MoO₄Sr [P-4, No. 81] by PBEsol => thermal pressure coefficient at 300 K (PBEsol) 2.69 MPa/K